Crystal & Symmetry & System & Method & Formation energy for EF in the middle of the band gap [eV] \\
\hline
monoclinic Zn₃SeS₂ & Cc & S self-interstitial (Sᵢ), Δμ at the growth limit of lowest defect ΔHf & r²SCAN with HSE06 band edges & 2.70 \\
monoclinic InAl₂P₃ & Cc & Mg-for-Al substitution (MgAl), under growth conditions most conducive to the defect, on the 4a site at (0.0, 0.25, 0.5) & r²SCAN with HSE06 band edges & 0.56 \\